CdAg2VS4 (I-4) by PBEsol+SOC → theoretical band gap 0.00 eV
tetragonal Na3PaF8 (I4/mmm) by GW (G0W0 from r2SCAN) → Z factor at the valence band edge 0.78, quasiparticle residue at the bottom of the conduction band 0.76
rhombohedral Na4Tm3ScTe8 (R-3m) by r2SCAN+rVV10 → electron effective mass m* 0.60 m_0
tetragonal Cs5PTe (P4/mmm) by r2SCAN+rVV10 → occupation n_5p per Te atom 5.3, centroid of the occupied Te 5p PDOS (E_VBM = 0) -2.31 eV
tetragonal Ca2Pd3CuSn4 (P-4m2) by r²SCAN → ε2^inter(0.5 eV) 81, ε2^inter(0.75 eV) 37, ε2^inter(1 eV) 24, ε2^inter(1.25 eV) 22, ε2^inter(1.5 eV) 20, ε2^inter(2 eV) 8.1
orthorhombic InCl (Cmcm), n-type conduction by HSE06 + spin-orbit coupling → Seebeck coefficient α for a doping density of 1e+18/cm³ at 300 K -466 μV K⁻¹, Seebeck coefficient α for a doping density of 1e+19/cm³ at 300 K -272 μV K⁻¹, Seebeck coefficient α for a doping density of 1e+20/cm³ at 300 K -107 μV K⁻¹, Seebeck coefficient α for a doping density of 1e+21/cm³ at 300 K -29 μV K⁻¹
monoclinic Y6As2PTe3 (C2/m) by r2SCAN+rVV10 → position of the reflectivity dip 700 nm, minimum reflectance of the dip 20 %
Ba2HfTaO6 (P4/mmm) by LAK → average DOS within approximately ±0.2 eV of the Fermi level 0.252 states/eV per atom
Sr2NbN3 (C2/c) by r²SCAN → specific heat capacity at 300 K 0.396 J g⁻¹ K⁻¹
chalcopyrite CuInS2 (I-42d), (110) surface by RPBE → NH3 adsorption energy (RPBE) -0.79 eV
trigonal AgPtIrO6 (P-31c), evaluated at temperature T = 600 K by r²SCAN → 50% thermal conductivity accumulation frequency 62 cm^-1, 90% thermal conductivity accumulation frequency 144 cm^-1
B4NP2As (P3m1), at 7.5 GPa by HSE → theoretical band gap 0.63 eV
trigonal La2O3(0001)/Tb2O2Te(101) stack by r2SCAN+rVV10 → work of separation W_sep 0.995 J/m², shortest interfacial contact distance 2.27 Å, interfacial dipole shift 0.712 eV
rhombohedral Pd4Ag (R-3m), -2% uniaxial strain parallel to [11-20] by PET-OMAD-S (machine-learned potential) → E_strain 2.624 meV atom⁻¹, uniaxial normal stress (compression negative) -3.068 GPa
rhombohedral CaSn2Br6 (R-3m) by rVV10 → lowest zone-centre optic mode frequency (negative when imaginary) 18.68 cm^-1
RbGd2AgS4 (Cmcm) by r2SCAN+rVV10 → main component Vzz of the EFG tensor at Rb 1.21 ×10²¹ V/m², EFG asymmetry parameter η at the Rb site 0.67, magnitude of CQ(Rb) 3.90 MHz, highest ν_NQR(Rb) 2.09 MHz, main component Vzz of the EFG tensor at Ag -3.85 ×10²¹ V/m², EFG asymmetry parameter η at the Ag site 0.55
rhombohedral Sc3Pd4Ag (R-3m), cobalt substituting for palladium (next to 3 Ag, 6 Pd and 5 Sc), 1/16 substitution by HSE → substitutional energy 2.37 eV
BaSrCaSeO6 (F-43m) by r²SCAN (remark: signs depend on the cell's orientation) → ionic contribution to the electro-optic coefficient r41 -0.78 pm/V
rhombohedral BaTa2As2O11 (R-3m) by HSE → unit-cell parameter a 5.451 Å, unit-cell parameter c 29.17 Å, ρ 5.476 g/cm³, average nearest-neighbor distance 1.817 Å
trigonal Mo2Ti2S3Te5 (P3m1) by LDA (remark: doubtful: it includes the strain energy of another functional's geometry) → ΔHf -0.67 eV/atom
amorphous indium tin aluminum oxide (Sn/(In+Sn+Al) = 0.32, Al/(In+Sn+Al) = 0.15) by r2SCAN+rVV10 (remark: a learned potential made the glass) → mass density 6.360 g/cm³, E-modulus 118.857 GPa, average cation coordination number 5.584, average bond distance 2.083 Å, formation energy -1.979 eV/atom
Nb6Mo2Ga (P-3m1) by r²SCAN → volume-specific absorption cross-section σ_abs/V of a small sphere in H₂O (400–700 nm) 11 μm²/μm³, volume-specific absorption cross-section σ_abs/V of a small sphere in H₂O (700–1350 nm) 2.8 μm²/μm³
rokühnite (FeCl2·2H2O), (0 1 0) face, terminated by 2 H over O and FeCl2, from the bulk band edges by r2SCAN+U+rVV10 → surface electron affinity 1.69 eV
tetragonal Tl2AgMnCl6 (I4/m) by r2SCAN+U+rVV10 → absolute local spin moment on Ag including SOC 0.22 μB, absolute local spin moment on Mn including SOC 4.13 μB, total spin moment (SOC included) 4.00 μB per formula unit